Computed values

1. Ir2SbSnTaZr (P-4m2): GGA-PBEsol unit cell volume 120.8 Å³, number of atoms in the cell 6
2. GaSe3Y (P3m1): PBE+D3(BJ) volume of the unit cell (5 atoms) 130.7 Å³
3. Cu2In3PdSc3 (P-62m): r²SCAN conventional cell volume (Z = 1) 169.6 Å³
4. Bi3Cl4EuO4 (Pmm2): r2SCAN+rVV10 volume of the unit cell 220.2 Å³, number of formula units Z 1
5. C4H4N4O2 (Pccn): r2SCAN+rVV10 conventional cell volume 561.7 Å³, number of atoms in the cell 56
6. rock-salt VC (Fm-3m): GGA-PBE cell volume V (8 atoms) 71.69 Å³
7. Sb2AsTe (C2/m): GGA-PBEsol cell volume 867.9 Å³, number of atoms in the cell 32, volume per atom 27.12 Å³
8. Al2Rh2Sr (P4/nmm): r²SCAN conventional cell volume 190.3 Å³, number of formula units Z 2
9. AgAl4CuNiPt (Pmm2): EAM (force field) volume of the conventional unit cell (8 atoms) 119.3 Å³
10. As2Hf6Si (P-62m): r²SCAN unit cell volume (Z = 1) 170.5 Å³, volume per atom 18.94 Å³
11. Co4Cr3Fe (P21/m): PET-OMat-S (machine-learned potential) cell volume (Z = 2) 170.2 Å³
12. Pb2SSe (P4/mmm): GGA-PBEsol unit cell volume 108.1 Å³, number of formula units Z 1
13. C5FeO5 (C2/c): HSE06+D3 unit cell volume 699.5 Å³, number of formula units Z 4, volume per atom 15.90 Å³
14. AlHfTa (P63/mmc): WC cell volume 107.9 Å³, number of atoms in the cell 6
15. TiSi (I41/amd): r²SCAN volume of the unit cell (Z = 8) 236.6 Å³
16. Cu2Ga6Nd (P4/mmm): r²SCAN cell volume V (Z = 1) 155.8 Å³
17. AuIn2PtTi2 (P-6m2): HSE conventional cell volume 107.6 Å³, number of formula units Z 1
18. Ca3CoO (Pm-3m): r2SCAN+rVV10 unit cell volume 106.7 Å³, number of formula units Z 1
19. HfO6Zr2 (P-3m1): r²SCAN volume of the unit cell (Z = 1) 97.89 Å³, volume per atom 10.88 Å³
20. Li2PdO3 (C2/m): r²SCAN conventional cell volume 215.8 Å³, number of atoms in the cell 24
21. BePbS4Zn2 (P3m1): LDA volume of the conventional unit cell (Z = 1) 159.7 Å³, volume per atom 19.96 Å³
22. Ac3EuO4S2 (P3m1): r²SCAN unit cell volume (10 atoms) 210.2 Å³
23. MgIrCu2 (P4/mmm): PET-OMat-S (machine-learned potential) cell volume (4 atoms) 54.49 Å³
24. YMn4Fe8 (Fmm2): r²SCAN volume of the unit cell 719.7 Å³, number of formula units Z 4
25. Ag4Ba3In2 (C2/m): GGA-PBEsol conventional cell volume (18 atoms) 520.8 Å³
26. Ti2Nb2WRu3 (I4mm): MACE-MPA-0 (machine-learned potential) unit cell volume 502.2 Å³, number of atoms in the cell 32, volume per atom 15.69 Å³
27. HfTiO4 (C2/m): MACE-MPA-0 (machine-learned potential) unit cell volume (24 atoms) 325.3 Å³
28. Al3GeSr2 (P-6m2): r²SCAN unit cell volume 161.5 Å³, number of formula units Z 1
29. Rh2PtCuAl4 (C222): MACE-MPA-0 (machine-learned potential) unit-cell volume (16 atoms) 223.0 Å³, volume per atom 13.94 Å³
30. EuHg (Pm-3m): r²SCAN cell volume V (2 atoms) 57.71 Å³, volume per atom 28.86 Å³
31. Ni5S8 (F-43m): r2SCAN+rVV10 unit-cell volume (52 atoms) 814.3 Å³, volume per atom 15.66 Å³
32. AgNa3S2 (Ibam): RPBE unit cell volume 604.2 Å³, number of formula units Z 4